- tetragonal RaHI (space group P4/nmm): r²SCAN + spin-orbit coupling r2SCAN gap with the coupling 3.25 eV